WTeO6 (P2/m) | DFT (r2SCAN) | volume: 14.6 Å³/atom
rhombohedral MgYScHfO6 (R3), biaxially strained by -2.4% in the (0001) plane | DFT (LDA) | volume: 11.4 Å³/atom
monoclinic Co-Ni-Pd compound Co4Ni3Pd (C2/m) | DFT (r2SCAN) | volume: 11.3 Å³/atom
orthorhombic ordered KNa0.25Li0.75S0.5Se0.5 (Fmm2) | vdW-DF-cx | volume: 24.2 Å³/atom